Simulation summary

r2SCAN predicts that zircon-type YbAsO4 has an effective mass of holes in the a–b plane of 20 mₑ and a m_h* (∥ c) of 9.1 mₑ.
r2SCAN shifted to the HSE06 gap predicts that LiTlSrO3 in P21/m has a theoretical absorption onset relative to the band gap of 0.33 eV, a photon energy hν at the 10 per micron onset of direct absorption of 3.58 eV, a linear absorption coefficient (direct transitions, 589 nm) of 0.00 per μm and a limiting efficiency of a 0.5-micrometre-thick solar cell based on the direct absorption spectrum of 6.0 %.
HSE06 predicts that monoclinic SnSi3Ge6 in Cm, No. 8 (at 4 GPa) has a min. optical phonon freq. at Γ (imag. as negative) of 69.02 cm-1.
When TiO2 (phase not stated) is measured, the refractive index is 2.853 (single crystal, at 435.8 nm, 298 K) and the size of the birefringence is 0.287 (single crystal). r2SCAN with independent particles and HSE06's gap, at long wavelengths gives orthorhombic TiO2 in Pbcn, No. 60 (gap: HSE06, wavelength: 405, thickness: 500) a n(0) (IPA) of 2.43 and a long-wavelength birefringence in the independent-particle approximation of 0.102.
r2SCAN+U gives ScCm7Mo6O30 in P1 a formation enthalpy of -2.8 eV/atom.
r2SCAN gives orthorhombic Fe5Si in Cmmm, No. 65 an interband ε_2 at 0.5 eV of 71, an interband ε_2 at 0.75 eV of 45, an interband ε_2 at 1 eV of 36, an interband ε_2 at 1.25 eV of 30, an interband ε_2 at 1.5 eV of 27 and an interband ε_2 at 2 eV of 20.
r2SCAN + SOC gives mobile electrons in Y2MgSe4 spinel a S (300 K, doping 1e+18 cm⁻³) of -373 uV/K, a S (300 K, doping 1e+19 cm⁻³) of -186 uV/K and a S (300 K, doping 1e+20 cm⁻³) of -58 uV/K.
r2SCAN gives cubic TiMnNiAl in F-43m, No. 216 a Ti root mean square displacement (1D RMSD) at 0 K of 0.039 Å, a Mn root mean square displacement (1D RMSD) at 0 K of 0.037 Å, a Ni root mean square displacement (1D RMSD) at 0 K of 0.038 Å and an Al root mean square displacement (1D RMSD) at 0 K of 0.046 Å.